{"compound": "tetragonal zirconium sulfide ZrS", "space_group": "I4₁md", "method": "r2SCAN meta-GGA", "bulk modulus [GPa]": 148}
{"compound": "monoclinic barium titanium niobium oxide BaTiNb₂O₈", "space_group": "C2/m", "method": "r2SCAN meta-GGA", "bulk modulus [GPa]": 44}
{"compound": "cubic Ti₈ON₇", "space_group": "Fm3̄m", "method": "r2SCAN+rVV10", "bulk modulus [GPa]": 289}
{"compound": "trigonal CrSeBr", "space_group": "P3̄m1", "method": "r2SCAN+rVV10", "bulk modulus [GPa]": 32}
{"compound": "tetragonal LaDyTi₂O₅S₂", "space_group": "I4mm", "method": "r2SCAN meta-GGA", "bulk modulus [GPa]": 136}
{"compound": "monoclinic Cs₂Mn(SeO₄)₂·6H₂O", "space_group": "P2₁/c", "method": "r2SCAN+U", "bulk modulus [GPa]": 23}
{"compound": "NiP", "space_group": "Cmc21", "method": "r2SCAN meta-GGA", "bulk modulus [GPa]": 173}
{"compound": "Li2AuIn", "space_group": "F-43m", "method": "r2SCAN meta-GGA", "bulk modulus [GPa]": 62}
{"compound": "Ag2HgGeSe4", "space_group": "I-42m", "method": "r2SCAN meta-GGA", "bulk modulus [GPa]": 49}
{"compound": "tetragonal palladium aluminum iodide Pd₅AlI₂", "space_group": "I4/mmm", "method": "r2SCAN+rVV10", "bulk modulus [GPa]": 40}
{"compound": "SrCuSi4O10", "space_group": "P4/ncc", "method": "r2SCAN meta-GGA", "bulk modulus [GPa]": 102}
{"compound": "cubic Ta", "space_group": "Im3̄m", "measured": "bulk modulus = 200 GPa (300 K)", "method": "RPBE", "bulk modulus [GPa]": 189}
{"compound": "monoclinic Pt-Cu-Au compound Pt₂Cu₃Au₃", "space_group": "P2/c", "system": "2 + 2 superlattice", "method": "EAM (force field)", "bulk modulus [GPa]": 169}
{"compound": "hexagonal actinium nitride AcN", "space_group": "P6₃mc", "method": "r2SCAN meta-GGA", "bulk modulus [GPa]": 80}
{"compound": "orthorhombic potassium gold oxide KAuO₂", "space_group": "Cmce", "method": "r2SCAN meta-GGA", "bulk modulus [GPa]": 44}
{"compound": "orthorhombic Rb₂K₃NaO₂Te", "space_group": "Pmm2", "method": "DFT (PBEsol)", "bulk modulus [GPa]": 20}